## CsLiTa2O6 (R3m, rhombohedral)
PBE results
unit cell volume (hexagonal axes, 30 atoms): 411.8 Å³
volume per atom: 13.73 Å³

## cubic pyrochlore Y2Ge2O7
HSE06 results
cell volume V: 968.9 Å³
number of atoms in the cell: 88

## MgCd3S4 (P-43m, cubic)
r²SCAN results
unit-cell volume: 197.4 Å³
number of formula units Z: 1
volume per atom: 24.67 Å³

## Cu2ZnTiO4 (P2/m, monoclinic)
r²SCAN results
unit cell volume: 91.52 Å³
number of formula units Z: 1

## Sc2Zn4AlGa3 (C222, orthorhombic)
r2SCAN+SOC results
conventional cell volume: 336.8 Å³
number of formula units Z: 2

## ZnCrF7 (Imma, orthorhombic)
r2SCAN+U results
cell volume V (Z = 4): 497.9 Å³

## Ti2TaW5 (P42/mmc)
PET-MAD-S 1.6 (machine-learned potential) results
conventional cell volume (Z = 2): 259.7 Å³

## CuMg (Pm-3m, cubic)
optB88-vdW results
unit-cell volume: 30.93 Å³
number of formula units Z: 1

## SrGeN2 (I-42d, tetragonal)
r²SCAN results
unit cell volume: 230.2 Å³
number of formula units Z: 4
volume per atom: 14.38 Å³

## Ti3Mo2Si3C8 (P3m1, trigonal)
HSE06 results
cell volume (16 atoms): 189.7 Å³

## Pb4S2SeTe (R-3m)
r²SCAN results
cell volume (hexagonal axes): 701.9 Å³
number of formula units Z: 3

## Sn3Pb2Si (Cm, monoclinic)
PBEsol results
unit cell volume: 404.1 Å³
number of formula units Z: 2

## TiVAs2 (P-3m1, trigonal)
r²SCAN results
unit cell volume (4 atoms): 69.04 Å³

## IrSn (P6/mmm, hexagonal)
PBE results
unit-cell volume (6 atoms): 121.9 Å³

## HfTi3S8 (P-4m2, tetragonal)
SevenNet-0 (machine-learned potential) results
conventional cell volume: 220.8 Å³
number of formula units Z: 1
volume per atom: 18.40 Å³

## LaCuO3 (Ama2, orthorhombic)
optB88-vdW results
cell volume: 284.8 Å³
number of formula units Z: 4
volume per atom: 14.24 Å³